Within r2SCAN+U and HSE06, Mg7Mn5O12 (P3m1, trigonal) is found to have a strongest IR peak position of 318 cm^-1, an intensity of the strongest IR band of 3749 km/mol, a total IR intensity of 15408 km/mol and a max. polar LO freq. of 691 cm^-1.
Ni2Te3O8 (C2/c, monoclinic) (at T = 300 K) was studied in r2SCAN+U, where its frequency ω at which the normalized cumulative κ_L reaches 50% equals 45 cm^-1 and its frequency ω at which the normalized cumulative κ_L reaches 90% equals 143 cm^-1.
Within DFT-r2SCAN, olivine-type Cd2GeO4 (Pnma) is found to have a formation energy of -1.57 eV atom⁻¹.
TlFeO3 (Pnma, orthorhombic) was studied in r2SCAN+U, where its shear modulus equals 73 GPa and its Young modulus equals 192 GPa.
Sc4CSb2 (I4/mmm, tetragonal) was studied in DFT-r2SCAN, where its unscreened Drude ħω_p equals 2.66 eV, its minimum unscreened ħω_p over polarizations equals 2.26 eV, its lowest volume plasmon energy E_p equals 15.98 eV, its solar-weighted absorptance of an optically thick sample equals 57 %, its visible light transmittance of a 10 nm film equals 43 % and its width of the photon-energy range with hyperbolic dispersion equals 0.00 eV.
Within PBEsol+DMFT, a (001)-oriented Ni5SnAs2 surface (Immm, orthorhombic) (16.7 Å thick layer) is found to have a maximum PM-phase persistent d-shell moment of 0.072 μB, a largest instantaneous d-shell moment m_inst of 0.995 μB and a quasiparticle mass renormalisation of 1.359.
C5H18N2O21Se6V3 (P1) was studied in r2SCAN+U+rVV10, where its mean Bader charge on nitrogen atoms equals -1.10 e, its mean Bader charge on hydrogen atoms equals 0.31 e, its mean Bader charge on vanadium atoms equals 2.12 e, its mean Bader charge on carbon atoms equals 0.21 e, its mean Bader charge on oxygen atoms equals -1.11 e and its mean Bader charge on selenium atoms equals 2.10 e.
BiRuO4 (Cmcm, orthorhombic) was studied in DFT-r2SCAN, where its convex hull distance ΔE_hull equals 16 meV per atom, its atomization energy per atom equals 4.50 eV atom⁻¹, its D_calc equals 7.98 g/cm^3 and its heat of formation with spin-orbit effects included equals -1.098 eV atom⁻¹.